SevenNet-l3i5 (machine-learned potential) gives Mo4 N4 Zr1 (I4/m) a volume of the unit cell of 206.6 Å³, a number of formula units Z of 2 and a volume per atom of 11.48 Å³.
r²SCAN+rVV10 predicts that Be1 Na2 Pt1 (P63/mmc) has a cell volume V (8 atoms) of 184.6 Å³.
r²SCAN+D3(BJ) gives As2OS2 (P4/nmm) a cell volume (Z = 2) of 166.1 Å³.
PBEsol predicts that Co3 O5 Sr2 (Cmmm) (remark: doubtful) has a unit cell volume of 252.0 Å³ and a number of atoms in the cell of 20.
r²SCAN+U predicts that Mn1 Na4 O6 Te1 (C2) has a unit-cell volume of 284.4 Å³, a number of atoms in the cell of 24 and a volume per atom of 11.85 Å³.
PBEsol gives Mg2 N2 Sr1 (P-3m1) a unit-cell volume of 71.13 Å³ and a number of formula units Z of 1.
PBEsol predicts that Se1 Te2 Y3 (I4/mmm) has a unit cell volume (Z = 2) of 318.5 Å³ and a volume per atom of 26.54 Å³.
r2SCAN predicts that Bi1 Pt2 Sm5 (I4/mcm) has a unit cell volume of 882.9 Å³ and a number of atoms in the cell of 32.
PBEsol predicts that Pb6 S1 Se6 Sn1 (R3m) has a volume of the unit cell (hexagonal axes) of 1164 Å³ and a number of atoms in the cell of 42.
r2SCAN predicts that V7Si (I4/mmm) has a unit cell volume of 209.8 Å³ and a number of atoms in the cell of 16.
PBEsol predicts that Ba4AgAs (P2/m) has a cell volume V (6 atoms) of 296.1 Å³.
LDA gives Al5 In1 N5 P1 (P3m1) a unit cell volume (Z = 1) of 147.8 Å³.
LDA predicts that S1 Te1 (C2) (remark: doubtful: it relaxed to a cell whose proportions differ from the given one's by over 8%) has a volume of the unit cell (Z = 6) of 307.0 Å³.
HSE06+D3(BJ) predicts that GeGaSbSe (P3m1) has a unit cell volume of 103.3 Å³ and a number of atoms in the cell of 4.
r2SCAN predicts that K1 N2 P1 (I-42d) has a volume of the conventional unit cell of 198.2 Å³ and a number of atoms in the cell of 16.
LDA predicts that P (Cmce) has a volume of the unit cell of 140.0 Å³ and a number of atoms in the cell of 8.
SevenNet-0 (machine-learned potential) predicts that Hf1 Mg2 O6 Zr1 (I4/m) has a volume of the unit cell of 254.3 Å³, a number of formula units Z of 2 and a volume per atom of 12.71 Å³.
r2SCAN gives CaLaMg14 (P-6m2) a volume of the conventional unit cell (16 atoms) of 403.0 Å³.
CHGNet 0.3.0 (machine-learned potential) gives Eu2 O2 S1 (P-3m1) a volume of the conventional unit cell (Z = 1) of 89.91 Å³ and a volume per atom of 17.98 Å³.
LDA predicts that Ir1 Te2 (P-3m1) has a conventional cell volume of 70.61 Å³ and a number of formula units Z of 1.
r²SCAN+rVV10 gives Br2 Mn4 Se3 (P-3m1) a volume of the conventional unit cell of 197.0 Å³ and a number of atoms in the cell of 9.
PW91 predicts that Co2 I1 P1 (P-6m2) has a unit cell volume (4 atoms) of 65.13 Å³ and a volume per atom of 16.28 Å³.
r²SCANh predicts that Ce4 O13 Sr4 (Pm) has a unit cell volume of 323.2 Å³ and a number of atoms in the cell of 21.
MS2 gives B1 Lu1 Ru3 (Pm-3m) a unit cell volume of 70.57 Å³, a number of atoms in the cell of 5 and a volume per atom of 14.11 Å³.
Buckingham (force field) gives TiO2(B) a unit-cell volume (Z = 8) of 286.5 Å³ and a volume per atom of 11.94 Å³.
r2SCAN gives Sr2WAlO6 (Fm-3m) a conventional cell volume (Z = 4) of 463.3 Å³.
PBE0 predicts that Cs5 F3 O8 Sr2 Ta2 (R-3m) has a unit cell volume (hexagonal axes, Z = 3) of 1524 Å³.
SCAN+rVV10 predicts that In1 Sn4 Sr1 (Immm) has a volume of the conventional unit cell (Z = 2) of 342.5 Å³.
LDA gives γ′-TiCo3 (remark: doubtful) a unit-cell volume of 42.47 Å³ and a number of formula units Z of 1.
LDA gives TaAu (P4/nmm) a unit cell volume (4 atoms) of 67.79 Å³.
r²SCAN+rVV10 gives Tl3Br5Cl (C2/m) a unit cell volume (Z = 4) of 1189 Å³ and a volume per atom of 33.02 Å³.
PBEsol predicts that Ir2RhAl3 (Cmmm) has a unit cell volume of 159.4 Å³, a number of atoms in the cell of 12 and a volume per atom of 13.28 Å³.